| Compound | Symmetry | System | Method | Average volume per atom [Å³/atom] |
|---|---|---|---|---|
| wolframite-type ScTaO4 | P2/c | -1% uniaxial strain along [010] | r²SCAN+SOC | 11.6 |